Calculated properties

Task: estimate the r²SCAN result for Mg$_3$TeSe$_2$ in Cc.
Answer: volume of the unit cell 686.2 Å³, number of atoms in the cell 24 and volume per atom 28.59 Å³

Task: estimate the MACE-MPA-0 (machine-learned potential) result for Cu$_2$MnSiS$_3$Se in Cm.
Answer: volume of the unit cell (Z = 2) 310.5 Å³ and volume per atom 19.41 Å³

Q: What does GGA-PBEsol give for GaInO$_3$ in R$\bar{3}$?
A: The volume of the unit cell (hexagonal axes, 30 atoms) is 336.0 Å³.

Task: estimate the GGA-PBEsol result for K$_4$Li$_3$AgTi$_2$S$_8$ in P1.
Answer: volume of the unit cell (Z = 1) 425.5 Å³ and volume per atom 23.64 Å³

Task: estimate the GGA-PBEsol result for EuIn2As2 in P63/mmc.
Answer: volume of the unit cell 268.7 Å³ and number of atoms in the cell 10

Task: estimate the PET-OMat-S (machine-learned potential) result for RuCuCo in Imm2.
Answer: volume of the unit cell 72.81 Å³ and number of formula units Z 2

Task: estimate the GGA-PBE result for Dy$_4$Zr$_5$Ni$_2$As$_4$ in P4/mbm.
Answer: volume of the unit cell (30 atoms) 622.8 Å³

Q: What does MACE-MPA-0 (machine-learned potential) give for NaErO$_2$ in I4$_1$/amd?
A: The volume of the unit cell is 217.9 Å³, the number of atoms in the cell is 16 and the volume per atom is 13.62 Å³.

Task: estimate the r²SCAN result for AmAs in R$\bar{3}$m (remark: not the ground state).
Answer: volume of the unit cell (hexagonal axes) 159.7 Å³ and number of formula units Z 3

Task: estimate the r²SCAN result for Zn2Ga in I4/mmm.
Answer: volume of the unit cell 95.82 Å³, number of atoms in the cell 6 and volume per atom 15.97 Å³

Q: What does GGA-PBEsol give for SnPb$_5$S$_3$Se$_3$ in Cm?
A: The volume of the unit cell is 640.2 Å³ and the number of atoms in the cell is 24.

Task: estimate the PET-OMat-S (machine-learned potential) result for LiNi2Si in Fm-3m.
Answer: volume of the unit cell (16 atoms) 168.8 Å³ and volume per atom 10.55 Å³

Q: What does BLYP give for anosovite-type tantalum(V) nitride?
A: The volume of the unit cell is 427.5 Å³, the number of atoms in the cell is 32 and the volume per atom is 13.36 Å³.

Q: What does SevenNet-l3i5 (machine-learned potential) give for Ti$_2$TaW$_5$ in C2/m?
A: The volume of the unit cell is 260.7 Å³ and the number of atoms in the cell is 16.

Q: What does optPBE-vdW give for VCl2I in Cmcm?
A: The volume of the unit cell is 466.1 Å³ and the number of formula units Z is 4.

Task: estimate the r²SCAN result for MgZr6Zn23 in Fm-3m.
Answer: volume of the unit cell (Z = 4) 1895 Å³ and volume per atom 15.79 Å³

Q: What does PET-OMat-S+D3(BJ) (machine-learned potential) give for C$_2$H$_{18}$CdN$_2$O$_{12}$S$_2$ in P$\bar{1}$?
A: The volume of the unit cell (Z = 1) is 333.9 Å³ and the volume per atom is 9.026 Å³.

Task: estimate the PBE+D3(BJ) result for As$_2$ScB$_3$N$_6$ in P3m1.
Answer: volume of the unit cell 135.1 Å³ and number of formula units Z 1

Q: What does GGA-PBE give for Pt$_2$VSi in P2$_1$/m?
A: The volume of the unit cell is 119.8 Å³ and the number of formula units Z is 2.

Q: What does r2SCAN+D3(BJ) give for Al$_2$SiO$_5$ in Cmcm?
A: The volume of the unit cell (Z = 4) is 292.2 Å³ and the volume per atom is 9.130 Å³.

Q: What does PET-OMAD-S (machine-learned potential) give for RhSn4 in Ccce?
A: The volume of the unit cell (20 atoms) is 452.5 Å³ and the volume per atom is 22.63 Å³.

Task: estimate the GGA-PBEsol result for MgCd$_3$Te$_4$ in R3m.
Answer: volume of the unit cell (hexagonal axes) 815.0 Å³ and number of formula units Z 3

Q: What does LDA give for β-strontium cyanamide in R$\bar{3}$m?
A: The volume of the unit cell (hexagonal axes) is 194.9 Å³ and the number of formula units Z is 3.

Q: What does LDA give for Cu$_2$CdIn$_2$Se$_5$ in Cm?
A: The volume of the unit cell is 487.8 Å³ and the number of atoms in the cell is 20.